Calculated properties

Q: What does r2SCAN+rVV10 give for trigonal LaY2Te3 (space group P-3m1, No. 164)?
A: The plasma frequency ω_p is 4.99 eV, the Fermi velocity v_F (rms) is 6.92 ×10⁵ m/s, the interconnect figure of merit ρλ is 14.5 ×10⁻¹⁶ Ω m², the smallest intraband plasma frequency is 4.89 eV, the plasma frequency along the direction where it is highest is 5.18 eV and the ρ × λ (best axis) is 13.7 ×10⁻¹⁶ Ω m².

Task: estimate the r2SCAN result for hexagonal Ta4InSiC2 (space group P-6m2, No. 187).
Answer: plasma frequency ω_p 3.78 eV, Fermi velocity v_F (rms) 4.93 ×10⁵ m/s, interconnect figure of merit ρλ 18.8 ×10⁻¹⁶ Ω m², smallest intraband plasma frequency 2.30 eV, plasma frequency along the direction where it is highest 4.33 eV and ρ × λ (best axis) 14.4 ×10⁻¹⁶ Ω m²

Q: What does r2SCAN give for monoclinic Ba2InGe2 (space group C2/m, No. 12)?
A: The plasma frequency ω_p is 1.94 eV, the Fermi velocity v_F (rms) is 2.99 ×10⁵ m/s, the interconnect figure of merit ρλ is 42.5 ×10⁻¹⁶ Ω m², the smallest intraband plasma frequency is 1.84 eV, the plasma frequency along the direction where it is highest is 2.00 eV and the ρ × λ (best axis) is 39.4 ×10⁻¹⁶ Ω m².

Q: What does r2SCAN give for orthorhombic Bi2HfF11 (space group Ibam, No. 72)?
A: The plasma frequency ω_p is 1.50 eV, the Fermi velocity v_F (rms) is 2.42 ×10⁵ m/s, the interconnect figure of merit ρλ is 56.4 ×10⁻¹⁶ Ω m², the smallest intraband plasma frequency is 0.32 eV, the plasma frequency along the direction where it is highest is 1.92 eV and the ρ × λ (best axis) is 33.0 ×10⁻¹⁶ Ω m².

Q: What does r2SCAN give for monoclinic Tm2Al3Si2 (space group C2/m, No. 12)?
A: The plasma frequency ω_p is 4.44 eV, the Fermi velocity v_F (rms) is 7.26 ×10⁵ m/s, the interconnect figure of merit ρλ is 19.2 ×10⁻¹⁶ Ω m², the smallest intraband plasma frequency is 4.02 eV, the plasma frequency along the direction where it is highest is 4.78 eV and the ρ × λ (best axis) is 17.2 ×10⁻¹⁶ Ω m².

Task: estimate the r2SCAN+rVV10 result for CaNiBi2 (space group P4/nmm).
Answer: plasma frequency ω_p 5.39 eV, Fermi velocity v_F (rms) 6.85 ×10⁵ m/s, interconnect figure of merit ρλ 13.9 ×10⁻¹⁶ Ω m², smallest intraband plasma frequency 1.81 eV, plasma frequency along the direction where it is highest 6.47 eV and ρ × λ (best axis) 10.0 ×10⁻¹⁶ Ω m²

Q: What does r2SCAN give for tetragonal Sr2RhPt3Sn4 (space group P-4m2, No. 115)?
A: The plasma frequency ω_p is 4.26 eV, the Fermi velocity v_F (rms) is 5.52 ×10⁵ m/s, the interconnect figure of merit ρλ is 15.4 ×10⁻¹⁶ Ω m², the smallest intraband plasma frequency is 2.54 eV, the plasma frequency along the direction where it is highest is 4.90 eV and the ρ × λ (best axis) is 11.3 ×10⁻¹⁶ Ω m².

Task: estimate the r2SCAN result for orthorhombic Rh6ZnAl5 (space group Cmmm, No. 65).
Answer: plasma frequency ω_p 4.69 eV, Fermi velocity v_F (rms) 9.01 ×10⁵ m/s, interconnect figure of merit ρλ 22.7 ×10⁻¹⁶ Ω m², smallest intraband plasma frequency 4.49 eV, plasma frequency along the direction where it is highest 4.85 eV and ρ × λ (best axis) 20.5 ×10⁻¹⁶ Ω m²